Computed values

The Ca–P complex (Ca$_{\mathrm{Ga}}$–P$_{\mathrm{N}}$) in hexagonal gallium nitride was studied in HSE06 (remark: Ca_Ga–P_N can rearrange into a lower defect; shallow levels aren't counted), where its lowest stable charge equals -1 e.
Within HSE06, a Mg-for-Cu substitution in cuprite cuprous oxide (remark: the host may rearrange around Mg_Cu(-1); shallow levels aren't counted) is found to have a lowest stable charge of -1 e.